According to PBEsol+D3(BJ), P (R-3m, #166) has a unit cell volume (hexagonal axes) of 476.3 Å³ and a number of atoms in the cell of 24.

At the r2SCAN+rVV10 level, 2H-TaTe2 shows a unit cell volume of 165.6 Å³, a number of atoms in the cell of 6 and a volume per atom of 27.60 Å³.

At the r2SCAN meta-GGA level, Sc2CuAs2 (scandium copper arsenide) (P63/mmc, #194) shows a unit cell volume (Z = 2) of 181.6 Å³.

According to DFT-LDA, Co3Ge (cobalt germanide) (I4/mmm, #139) (remark: doubtful) has a unit cell volume of 83.75 Å³, a number of formula units Z of 2 and a volume per atom of 10.47 Å³.

At the GGA-PBEsol level, Mo2Si (molybdenum silicide) (P4/nmm, #129) shows a unit cell volume of 88.22 Å³, a number of formula units Z of 2 and a volume per atom of 14.70 Å³.

At the PET-OMat-S+D3(BJ) (machine-learned potential) level, Al3Se2S (Cm) shows a unit cell volume (24 atoms) of 565.3 Å³.

At the r2SCAN meta-GGA level, Ba2PtHfO6 (P63/mmc) shows a unit cell volume (40 atoms) of 572.8 Å³ and a volume per atom of 14.32 Å³.

At the r2SCAN meta-GGA level, ordered Cd0.2Mg0.8S0.6Te0.4 (Imm2, #44) shows a unit cell volume (20 atoms) of 539.9 Å³ and a volume per atom of 27.00 Å³.

According to r2SCAN+rVV10, RbCoCl3 (rubidium cobalt chloride) (Pm-3m, #221) has a unit cell volume (5 atoms) of 115.1 Å³ and a volume per atom of 23.01 Å³.

At the PBE+U level, LiSr2Fe3O6 (lithium strontium iron oxide) (Fmmm, #69) shows a unit cell volume (Z = 8) of 1334 Å³.

According to r2SCAN meta-GGA, Mn2AlPb (I4mm) has a unit cell volume of 127.3 Å³, a number of atoms in the cell of 8 and a volume per atom of 15.92 Å³.

According to r2SCAN meta-GGA, Ga3AlIn6P2As8 (C2, #5) has a unit cell volume of 1022 Å³ and a number of formula units Z of 2.